formula	space group	method	remark	magnetic moment per formula unit [μB]
CsRbMnI6	#216	PBEsol+U+SOC	another spin order may be lower	3.52